Task: estimate the r2SCAN+rVV10 result for orthorhombic BiFrPb (space group No. 44).
Answer: mean electron effective mass 0.27 m_e

Q: What does DFT-LDA give for Rb2Si2Se5 (space group C2/c) (-1.2% biaxial strain in the (001) plane)?
A: The calculated band gap is 2.17 eV.

Q: What does r2SCAN meta-GGA give for trigonal Ga$_{5}$La$_{3}$O$_{14}$Zr (space group No. 150)?
A: The bulk over shear modulus is 2.81, the longitudinal sound speed is 5.84 km/s, the transverse sound speed is 2.87 km/s, the mean sound speed is 3.22 km/s, the Debye temperature is 403 K and the minimum lattice thermal conductivity is 1.1 W/(m K).

Task: estimate the r2SCAN meta-GGA result for SrTiSi2O7 (space group Cmcm) (+1.5% uniaxial strain along [001], other dimensions held).
Answer: energy relative to the unstrained cell 2.506 meV/atom and uniaxial stress, positive in tension 4.259 GPa

Task: estimate the r2SCAN+rVV10 result for triclinic C$_{2}$O$_{4}$Pb (space group No. 2).
Answer: nearest neighbours (C–O) 1.25 Å and nearest neighbours (Pb–O) 2.45 Å

Q: What does r2SCAN meta-GGA give for monoclinic Nb$_{2}$PRbS$_{10}$ (space group No. 7)?
A: The mean electron effective mass is 7.80 m_e.

Task: estimate the r2SCAN meta-GGA result for Na2CdSnBr6 (space group R3).
Answer: lowest optical phonon at the zone centre (negative if imaginary) 49.00 cm⁻¹, mean electronic relative permittivity 3.970 and long-wavelength refractive index (mean over directions) 1.992

Task: estimate the r2SCAN meta-GGA result for tetragonal MgSrZn$_{3}$ (space group No. 131) (remark: metallic, and in good metals electrons carry most of the heat).
Answer: bulk over shear modulus 2.54, longitudinal sound speed 3.89 km/s, transverse sound speed 1.98 km/s, mean sound speed 2.21 km/s, Debye temperature 236 K and minimum lattice thermal conductivity 0.56 W/(m K)

Q: What does r2SCAN+rVV10 give for monoclinic H$_{3}$O$_{4}$P (space group No. 14)?
A: The elastic constant (C11) is 30.0 GPa, the elastic constant (C12) is 9.2 GPa, the elastic constant (C13) is 14.5 GPa, the elastic constant (C22) is 69.1 GPa, the elastic constant (C23) is 9.0 GPa and the elastic constant (C33) is 32.3 GPa.

Q: What does r2SCAN meta-GGA give for rhombohedral Ga$_{2}$GeIn (space group No. 166)?
A: The reflectance (450 nm) is 86 %, the reflectance (550 nm) is 83 %, the reflectance (633 nm) is 79 % and the reflectance (650 nm) is 79 %.

Q: What does r2SCAN+rVV10 give for a film of NiSi$_{2}$ (111) [Fm$\bar{3}$m] on CeO$_{2}$ (111) [Fm$\bar{3}$m] (remark: this method failed a lab check: work of separation)?
A: The work of separation is 2.66 J/m².

Task: estimate the r2SCAN meta-GGA result for tetragonal Cu$_{2}$Sb$_{2}$Sr (space group No. 129).
Answer: ratio of the second-greatest to the greatest of the three principal plasma energies 1, share of sunlight that a flat surface absorbs 49 %, transmittance of daylight through a film 200 nm thick 0.00 %, plasmonic quality −ε1/ε2 at 555 nm 0.00, reflectance at 555 nm 40 % and contrast of the reflectance between polarisations at 555 nm 15 points

Task: estimate the DFT (PBEsol) result for monoclinic AuNaPbSe$_{2}$ (space group No. 13).
Answer: hole mass (harmonic mean over directions) 0.461 m_e, shear modulus (Hill average) 11.65 GPa, Young's modulus (Hill average) 30.86 GPa, Poisson's ratio (Hill average) 0.325 and longitudinal speed of sound in a polycrystal 2.484 km/s

Task: estimate the r2SCAN meta-GGA result for cubic Mg$_{4}$Mn$_{6}$O$_{15}$Rb (space group No. 229).
Answer: mean spins with what they induce (Mn) 3.49 μB

Task: estimate the r2SCAN meta-GGA result for monoclinic Ni$_{4}$Pt$_{3}$Ru (space group No. 12).
Answer: mean Bader charge (Ni) 0.33 e, mean Bader charge (Ru) 0.19 e and mean Bader charge (Pt) -0.51 e

Q: What does r2SCAN+U give for the (100) surface plane of orthorhombic CsCoCl$_{3}$·2H$_{2}$O (space group No. 54) (top layer H, then Cl, from the bulk band edges)?
A: The surface ionization energy is 6.86 eV.

Task: estimate the DFT (PBEsol) result for monoclinic Pb$_{5}$Se$_{7}$ (space group No. 12) (remark: doubtful).
Answer: lattice constant a 12.48 Å and lattice constant c 13.33 Å

Task: estimate the HISS result for the (311) surface plane of cubic La$_{3}$Sb (space group No. 221) (8.9 Å thick layer).
Answer: calculated band gap 0.00 eV

Task: estimate the HSE06 hybrid DFT result for orthorhombic CaPd$_{3}$Si$_{2}$ (space group No. 44).
Answer: density of states within about 0.4 eV of the Fermi level 0.282 states/eV per atom

Task: estimate the DFT (PBEsol) result for orthorhombic RhW (space group No. 51).
Answer: bulk modulus 321 GPa

Q: What does DFT-LDA give for orthorhombic CoFe$_{6}$Ni$_{3}$ (space group No. 38) (remark: doubtful: it includes the strain energy of another functional's geometry)?
A: The energy of mixing from Fe3Co2 and Fe3Ni2 in the Fmmm structure is 3.618 meV/atom.

Q: What does r2SCAN+U give for triclinic O$_{12}$S$_{3}$Ti$_{2}$ (space group No. 2)?
A: The bulk modulus is 41 GPa.

Q: What does r2SCAN+rVV10 give for a-(SnO$_{2}$)$_{0.407}$(Ga$_{2}$O$_{3}$)$_{0.198}$(ZnO)$_{0.395}$ (remark: a learned potential made the glass)?
A: The harmonic heat capacity (100 K) is 0.190 J/(g K), the harmonic heat capacity (150 K) is 0.279 J/(g K), the harmonic heat capacity (200 K) is 0.348 J/(g K), the harmonic heat capacity (250 K) is 0.400 J/(g K), the harmonic heat capacity (300 K) is 0.438 J/(g K) and the harmonic heat capacity (400 K) is 0.486 J/(g K).

Q: What does r2SCAN meta-GGA give for orthorhombic Li$_{2}$Lu$_{3}$NaRh$_{3}$Sb$_{3}$ (space group No. 44)?
A: The calculated band gap is 0.69 eV.